DFT results

Task: estimate the r2SCAN meta-GGA result for As1 Pt1 Se1 (space group No. 198).
Answer: real relative permittivity (n² − k²) at 633 nm 9.1 and imaginary relative permittivity (2nk) at 633 nm 9.2

Task: estimate the r2SCAN+rVV10 shifted to the HSE06 gap result for the cesium sodium neodymium bromide Cs2NaNdBr6 (space group No. 225).
Answer: direct absorption edge (α = 10 μm⁻¹) 5.60 eV, coefficient of direct absorption for 589 nm light 0.00 per μm and ideal PCE at 0.5 μm absorber thickness (direct transitions only) 0.0 %

Task: estimate the r2SCAN meta-GGA result for InAl2F9 (space group P321).
Answer: ΔE_hull 28 meV atom⁻¹, E_coh per atom 4.94 eV atom⁻¹ and mass density 3.85 g/cm^3

Task: estimate the r2SCAN+rVV10 result for YSbTe (space group I4/mmm).
Answer: N_4d(E_F) of Y in states/(eV·Y atom) 0.050, N_5s(E_F) of Sb in states/(eV·Sb atom) 0.018, N_5p(E_F) of Sb in states/(eV·Sb atom) 0.17, N_5s(E_F) of Te in states/(eV·Te atom) 0.002 and N_5p(E_F) of Te in states/(eV·Te atom) 0.14